Simulation summary

r2SCAN with HSE06 band edges run on monoclinic Na₃ScF₆, V_F defect, site 4e at 0.15 0.18 0.45 finished: donor level (+1/0) above Ev = 7.36 eV, donor level (+1/0) below Ec = 1.97 eV, acceptor level (0/−1) above Ev = 8.33 eV, acceptor level (0/−1) below Ec = 1.00 eV
r2SCAN+SOC run on monoclinic Ti₂(PO₄)₂(SeO₄) [Cc] finished: r2SCAN band gap with spin-orbit coupling = 3.10 eV
r2SCAN meta-GGA run on monoclinic Ca₂Pd₂Ag [C2/c] finished: bare Drude plasma energy = 4.10 eV, minimum Drude plasma frequency over polarization directions = 3.69 eV, lowest plasmon excitation energy = 8.07 eV, plasmonic quality factor −ε1/ε2 at 633 nm = 0.35, solar absorptance αs (opaque) = 42 %, T_vis of a 10 nm film = 39 %
r2SCAN+rVV10 run on trigonal RbTlIrCl₆ [P312] finished: minimum iridium–chlorine bond distance d_min = 2.33 Å, minimum thallium–chlorine bond distance d_min = 2.93 Å, minimum rubidium–chlorine bond distance d_min = 3.22 Å
DFT (PBEsol) run on CuPt-ordered In₂PAs (112̄0) [R3m], 4.2 Å film finished: surface electron affinity (EA) = 3.65 eV
mBEEF run on LiMgTlF4 [I4mm] finished: computed smallest direct gap = 4.121 eV
r2SCAN meta-GGA run on rhombohedral Y₈GeP₃S₄ [R3̄m] finished: interband contribution to ε2 at 3 eV = 6.5, interband contribution to ε2 at 5 eV = 6.9
r2SCANh run on trigonal BiInTe [P3̄m1] finished: computed smallest valence-to-conduction band separation at the same k-point = 0.20 eV, density ρ = 6.58 g/cm³, E_compound − E_competing phases = 27 meV per atom
r2SCAN meta-GGA run on tetragonal La₂FeIr₄Ge₃ [P4̄m2] finished: plasma energy = 2.07 eV, Fermi velocity vF (rms) = 2.45 ×10⁵ m/s, ρ·λ = 30.7 ×10⁻¹⁶ Ω m², ωp,min = 1.37 eV, maximum plasma frequency = 2.34 eV, best-axis ρλ = 25.1 ×10⁻¹⁶ Ω m²
HSE06+SOC run on monoclinic LaSc₃S₆ [P2₁/m], p-type carriers finished: thermopower at 600 K for a doping level of 1e+18 cm⁻³ = 533 μV/K, thermopower at 600 K for a doping level of 1e+19 cm⁻³ = 336 μV/K, thermopower at 600 K for a doping level of 1e+20 cm⁻³ = 152 μV/K, thermopower at 600 K for a doping level of 1e+21 cm⁻³ = 27 μV/K
r2SCAN meta-GGA run on cubic AuRh₂Se₄ [Fd3̄m] finished: electron occupation of the 5d subshell per gold atom = 9.5, centre of gravity of the occupied Au 5d states with respect to the Fermi energy = -4.08 eV, electron occupation of the 4d subshell per rhodium atom = 8.0, centre of gravity of the occupied Rh 4d states with respect to the Fermi energy = -2.64 eV, electron occupation of the 4p subshell per selenium atom = 4.3, centre of gravity of the occupied Se 4p states with respect to the Fermi energy = -3.77 eV
r2SCAN meta-GGA run on orthorhombic Sc₆NiRh₅ [Immm] finished: reflectance at a wavelength of 450 nm = 29 %, reflectance at a wavelength of 550 nm = 42 %, reflectance at a wavelength of 633 nm = 57 %, reflectance at a wavelength of 650 nm = 59 %